BaCaMgSb₂ (Cmc2₁), valence-band holes / HSE06 + SOC / Seebeck coefficient α for a doping density of 1e+18/cm³ at 300 K: 353 μV/K / Seebeck coefficient α for a doping density of 1e+19/cm³ at 300 K: 168 μV/K / Seebeck coefficient α for a doping density of 1e+20/cm³ at 300 K: 54 μV/K